Fe₃CdAlB₃ in Cmcm was studied in r²SCAN, where its cell volume (32 atoms) equals 339.5 Å³.
Li₄GeS₃O in Cmc2₁ was studied in GGA-PBE, where its cell volume equals 594.4 Å³ and its number of formula units Z equals 4.
chalcopyrite copper thiogallate was studied in DFT-LDA, where its cell volume equals 285.9 Å³, its number of formula units Z equals 4 and its volume per atom equals 17.87 Å³.
Within r²SCAN, VRe in Pm3̄m is found to have a cell volume (2 atoms) of 27.58 Å³.
Within r²SCAN, Mo₃Al in Cmcm is found to have a cell volume (Z = 4) of 245.4 Å³ and a volume per atom of 15.34 Å³.
Within r²SCAN+rVV10, Zr(CN₂)₂ in Pbcn is found to have a cell volume (28 atoms) of 415.8 Å³ and a volume per atom of 14.85 Å³.
Within PET-OMat-S (machine-learned potential), CeAu₂Cd in Fm3̄m is found to have a cell volume (16 atoms) of 358.7 Å³.
Within PET-OMat-S (machine-learned potential), HfRuPtSi₂ in I4̄m2 is found to have a cell volume of 156.5 Å³ and a number of formula units Z of 2.
La3Ag3Ga6Al2In in F222 was studied in MACE-MPA-0 (machine-learned potential), where its cell volume equals 1280 Å³ and its number of atoms in the cell equals 60.
C₁₀H₁₆N₂O₃S₄ in C2/c was studied in r²SCAN+D3(BJ), where its cell volume (140 atoms) equals 1430 Å³.
La₂AgSi₃ in P6̄m2 was studied in r²SCAN, where its cell volume equals 136.7 Å³, its number of formula units Z equals 1 and its volume per atom equals 22.79 Å³.
sodium manganese orthosilicate (Na₂MnSiO₄) in Pc was studied in r²SCAN+U, where its cell volume equals 209.3 Å³, its number of atoms in the cell equals 16 and its volume per atom equals 13.08 Å³.
Within r²SCAN, Mg₂Pd₂₁P₆ in Fm3̄m is found to have a cell volume (Z = 4) of 1730 Å³.
Within GGA-PBEsol, Ga₂PAs in P3m1 is found to have a cell volume of 170.7 Å³ and a number of atoms in the cell of 8.
LiCd2AlTe4 in Pmn21 was studied in r²SCAN+rVV10, where its cell volume equals 513.4 Å³, its number of atoms in the cell equals 16 and its volume per atom equals 32.09 Å³.
Within r²SCAN, K₂NaLuF₆ in I4/m is found to have a cell volume of 318.2 Å³ and a number of atoms in the cell of 20.